First-principles data

crystal & space group & method & result \\
\hline
In$_{2}$ScLa$_{3}$ & No. 72 & r2SCAN & mean Bader charge (La) 1.03 e; mean Bader charge (Sc) 1.08 e; mean Bader charge (In) -2.08 e \\
Cu$_{5}$P & No. 65 & r2SCAN & mean Bader charge (Cu) 0.12 e; mean Bader charge (P) -0.62 e \\
ZnNi$_{2}$B & No. 12 & r2SCAN & mean Bader charge (Ni) -0.02 e; mean Bader charge (Zn) 0.26 e; mean Bader charge (B) -0.22 e \\
Cu$_{2}$Ni$_{5}$Nb & No. 139 & r2SCAN & mean Bader charge (Nb) 1.28 e; mean Bader charge (Ni) -0.26 e; mean Bader charge (Cu) 0.01 e \\
tetragonal yttrium orthoniobate & - & r2SCAN & mean Bader charge (Y) 2.31 e; mean Bader charge (Nb) 2.79 e; mean Bader charge (O) -1.28 e \\
Ta$_{4}$Ge$_{2}$C & No. 55 & r2SCAN & mean Bader charge (Ta) 1.03 e; mean Bader charge (Ge) -1.05 e; mean Bader charge (C) -2.02 e \\
KIn5I6 & C2/m & r²SCAN+rVV10 & mean Bader charge (K) 0.82 e; mean Bader charge (In) 0.63 e; mean Bader charge (I) -0.66 e \\
MgAg2 & I4/mmm & r2SCAN & mean Bader charge (Mg) 1.57 e; mean Bader charge (Ag) -0.78 e \\